DFT results

Q: What does r2SCAN+DMFT at 600 K with a fixed double counting give for HfCoSi in Pnma?
A: The resistivity change with the assumed scattering rate scaled by 0.1 is 82 %.